{"compound": "TaNb2MoS8", "space_group": "Pmm2, No. 25", "system": "+0.5% uniaxial strain along [100]", "method": "r²SCAN+D3(BJ)", "N(E) within ~0.4 eV of EF [states/eV per atom]": 0.536, "strain energy [meV per atom]": 0.238, "uniaxial stress (tension positive) [GPa]": 0.882}
{"compound": "La3Au3Al4Ga2", "space_group": "Cm, No. 8", "system": "+5.4% shear strain between [001] and [010]", "method": "v2-sregTM", "N(E) within ~0.4 eV of EF [states/eV per atom]": 0.514}
{"compound": "La2Au3", "space_group": "I4/mmm", "system": "Pt substituting for Au (next to 6 Au and 8 La), 1 in 15", "method": "GGA-PBEsol", "N(E) within ~0.4 eV of EF [states/eV per atom]": 0.610}
{"compound": "Ti2ZnAl3", "space_group": "P63/mmc, No. 194", "method": "r²SCAN", "N(E) within ~0.4 eV of EF [states/eV per atom]": 0.606}
{"compound": "Ti6Mn3TlCd2", "space_group": "Cmmm, No. 65", "method": "HSE", "N(E) within ~0.4 eV of EF [states/eV per atom]": 0.500}
{"compound": "Y10In3Sn3", "space_group": "P-62m, No. 189", "method": "r²SCAN+SOC", "N(E) within ~0.4 eV of EF [states/eV per atom]": 0.718}
{"compound": "NbCo2Pt", "space_group": "P4/mmm, No. 123", "system": "neutral Nb-on-Pt antisite defect, 32-atom cell", "method": "r²SCAN", "N(E) within ~0.4 eV of EF [states/eV per atom]": 0.513, "spin polarisation of the electronic states near the Fermi level [%]": -14.52, "net spin magnetisation per cell [μB]": 10.34, "maximum local spin moment [μB]": 0.974}
{"compound": "ordered La3As1.5P0.5", "space_group": "Cm, No. 8", "method": "GGA-PBEsol", "N(E) within ~0.4 eV of EF [states/eV per atom]": 0.874, "maximum zone-centre phonon frequency ω_max of the modelled cell [cm-1]": 253.0, "enthalpy of mixing ΔH_mix from the P-3m1 end members La3P2 and La3As2 [meV per atom]": 1.490}
{"compound": "Pb2AsI", "space_group": "R3m", "system": "P substituting for As, 1 in 7", "method": "r²SCAN", "N(E) within ~0.4 eV of EF [states/eV per atom]": 0.080}
{"compound": "WCr10", "space_group": "C2/m, No. 12", "system": "+1% biaxial strain in the (010) plane, other dimensions held", "method": "HSEsol", "N(E) within ~0.4 eV of EF [states/eV per atom]": 0.448}
{"compound": "TiNbMo2Al12", "space_group": "I4/mmm", "system": "neutral N interstitial, 32-atom cell", "method": "HSE", "N(E) within ~0.4 eV of EF [states/eV per atom]": 0.182}
{"compound": "SnPt3Te8", "space_group": "P-3m1, No. 164", "system": "+1% biaxial strain in the (0001) plane", "method": "rev-vdW-DF2", "N(E) within ~0.4 eV of EF [states/eV per atom]": 0.411, "strain energy [meV per atom]": 2.069, "half-trace of the in-plane stress tensor (compression negative) [GPa]": 1.234}
{"compound": "Hf2Co2Pt2ZnAl", "space_group": "P-4m2, No. 115", "system": "neutral Hf-on-Pt antisite defect, 32-atom cell", "method": "r²SCAN", "N(E) within ~0.4 eV of EF [states/eV per atom]": 0.354, "spin polarisation of the electronic states near the Fermi level [%]": 49.31, "net spin magnetisation per cell [μB]": 11.88, "maximum local spin moment [μB]": 1.606}
{"compound": "Y2Ag2Sn", "space_group": "P2/m", "method": "HSE", "N(E) within ~0.4 eV of EF [states/eV per atom]": 0.544}
{"compound": "YNi2GeP", "space_group": "I4mm, No. 107", "system": "neutral missing Ge atom, 25-atom cell", "method": "r²SCAN", "N(E) within ~0.4 eV of EF [states/eV per atom]": 0.584}
{"compound": "fcc neptunium dihydride", "system": "substitutional La on the Np site, 1 in 8", "method": "GGA-PBEsol", "remark": "not the ground state", "N(E) within ~0.4 eV of EF [states/eV per atom]": 1.352, "spin polarisation of the electronic states near the Fermi level [%]": 75.21, "net spin magnetisation per cell [μB]": 27.51, "maximum local spin moment [μB]": 3.015}
{"compound": "Zr2BTe", "space_group": "P63/mmc, No. 194", "system": "substitutional Br on the Te site, 25% Br", "method": "r²SCAN", "N(E) within ~0.4 eV of EF [states/eV per atom]": 0.391}
{"compound": "Ti2GaN", "space_group": "P63/mmc", "system": "Ru substituting for Ga, 1 in 8", "method": "MS0", "N(E) within ~0.4 eV of EF [states/eV per atom]": 0.401}
{"compound": "SnGe2Si3C2", "space_group": "Cm, No. 8", "method": "GGA-PBEsol", "N(E) within ~0.4 eV of EF [states/eV per atom]": 0.213, "enthalpy of mixing ΔH_mix from the Pmm2 end members Ge3Si3C2 and Sn3Si3C2 [meV per atom]": 39.70}
{"compound": "Mg2RuIrZn2", "space_group": "Cm, No. 8", "system": "2 + 2 superlattice", "method": "GGA-PBEsol", "N(E) within ~0.4 eV of EF [states/eV per atom]": 0.562, "spin polarisation of the electronic states near the Fermi level [%]": -10.59, "maximum local spin moment [μB]": 0.487}
{"compound": "Ba2SnPbO6", "space_group": "P4/mmm, No. 123", "system": "2 + 2 superlattice", "method": "LDA", "N(E) within ~0.4 eV of EF [states/eV per atom]": 0.364}
{"compound": "Ba2Ga3Al4Ge", "space_group": "P-4m2, No. 115", "method": "HSE", "remark": "doubtful", "N(E) within ~0.4 eV of EF [states/eV per atom]": 0.174}
{"compound": "Ti5Te4", "space_group": "I4/m, No. 87", "system": "neutral missing Te atom, 27-atom cell", "method": "LDA", "N(E) within ~0.4 eV of EF [states/eV per atom]": 1.048}
{"compound": "ZrMn2Pd9", "space_group": "P4/mmm, No. 123", "system": "+2.4% uniaxial strain along [100]", "method": "OFR2", "N(E) within ~0.4 eV of EF [states/eV per atom]": 0.704, "spin polarisation of the electronic states near the Fermi level [%]": 4.20, "maximum local spin moment [μB]": 3.957}
{"compound": "Ti4Co3Pd", "space_group": "R-3m, No. 166", "method": "r²SCAN+rVV10", "N(E) within ~0.4 eV of EF [states/eV per atom]": 0.841, "spin polarisation of the electronic states near the Fermi level [%]": 12.75, "maximum local spin moment [μB]": 1.502}
{"compound": "Mo15Co", "space_group": "Pm-3m, No. 221", "system": "-0.75% uniaxial strain along [111]", "method": "GGA-PBEsol", "N(E) within ~0.4 eV of EF [states/eV per atom]": 0.798, "spin polarisation of the electronic states near the Fermi level [%]": -3.70, "maximum local spin moment [μB]": 1.219, "strain energy [meV per atom]": 0.832, "uniaxial stress (tension positive) [GPa]": -2.223}
{"compound": "ordered Ba0.25Ca0.75Al2", "space_group": "Cm, No. 8", "system": "substitutional In on the Al site (site 2 of 4), 1 in 24", "method": "r²SCAN+SOC", "N(E) within ~0.4 eV of EF [states/eV per atom]": 0.475}
{"compound": "Zr4CO", "space_group": "P2/m, No. 10", "method": "LDA", "N(E) within ~0.4 eV of EF [states/eV per atom]": 0.819}
{"compound": "Ti5Cu3", "space_group": "P4/mmm, No. 123", "method": "MS-B86bl", "N(E) within ~0.4 eV of EF [states/eV per atom]": 0.880}
{"compound": "Ba5SbP2", "space_group": "Fmmm, No. 69", "method": "vdW-DF-cx", "N(E) within ~0.4 eV of EF [states/eV per atom]": 0.525}
{"compound": "Fe12Mn3Ni", "space_group": "Pm-3m, No. 221", "method": "SOGGA", "N(E) within ~0.4 eV of EF [states/eV per atom]": 1.225, "spin polarisation of the electronic states near the Fermi level [%]": 23.20, "maximum local spin moment [μB]": 2.146}
{"compound": "AuCuAg2", "space_group": "P4/mmm, No. 123", "method": "HISS", "N(E) within ~0.4 eV of EF [states/eV per atom]": 0.221}